{"compound": "Ga₅As₃Te₃", "space_group": "Cm, monoclinic", "method": "r2SCAN+rVV10", "unit cell volume (22 atoms) [Å³]": 574.9}
{"compound": "Sr₂SeS", "space_group": "P4/mmm, tetragonal", "method": "PET-OMat-S+D3(BJ) (machine-learned potential)", "unit cell volume [Å³]": 114.0, "number of formula units Z": 1}
{"compound": "Ba₄Ta₂O₉", "space_group": "P6₃/m, hexagonal", "method": "r2SCAN", "unit cell volume [Å³]": 531.9, "number of formula units Z": 2}
{"compound": "Ba₂SiSe₂S₂", "space_group": "P2₁/m, monoclinic", "method": "HSE06", "unit cell volume (Z = 2) [Å³]": 406.7}
{"compound": "Zr4S5Te3", "space_group": "Pm", "method": "rev-vdW-DF2", "unit cell volume [Å³]": 308.0, "number of formula units Z": 1, "volume per atom [Å³]": 25.67}
{"compound": "chalcopyrite InAlAs2", "space_group": "I-42d", "method": "r2SCAN+rVV10", "unit cell volume [Å³]": 403.0, "number of formula units Z": 4}
{"compound": "TlGa9(OH)10F20", "space_group": "P-1", "method": "r2SCAN", "unit cell volume [Å³]": 471.5, "number of atoms in the cell": 50}
{"compound": "ZrIr₄Si₂", "space_group": "Pnma, orthorhombic", "method": "r2SCAN", "unit cell volume [Å³]": 407.1, "number of atoms in the cell": 28, "volume per atom [Å³]": 14.54}
{"compound": "SiBiTe₃", "space_group": "P-31m, trigonal", "method": "LDA", "unit cell volume [Å³]": 315.6, "number of atoms in the cell": 10}
{"compound": "Ho₂CuSi₄O₁₂", "space_group": "P-1, triclinic", "method": "r2SCAN", "unit cell volume [Å³]": 230.5, "number of atoms in the cell": 19, "volume per atom [Å³]": 12.13}
{"compound": "β-LaS₂", "method": "r2SCAN", "unit cell volume [Å³]": 559.9, "number of atoms in the cell": 24}
{"compound": "BiOS", "space_group": "P-1, triclinic", "method": "r2SCAN+rVV10", "unit cell volume (48 atoms) [Å³]": 950.4}
{"compound": "MoReC", "space_group": "P6₃mc, hexagonal", "method": "PBE", "unit cell volume [Å³]": 72.24, "number of atoms in the cell": 6}
{"compound": "NiAl2Se", "space_group": "R-3m", "method": "r2SCAN", "unit cell volume (hexagonal axes, 48 atoms) [Å³]": 864.5}
{"compound": "rhombohedral LaAlO₃", "space_group": "R-3c, rhombohedral", "method": "PBE", "unit cell volume (hexagonal axes, 30 atoms) [Å³]": 336.1, "volume per atom [Å³]": 11.20}
{"compound": "Cu₂HgTiSSe₃", "space_group": "Cm, monoclinic", "method": "PBEsol", "unit cell volume (Z = 2) [Å³]": 350.5}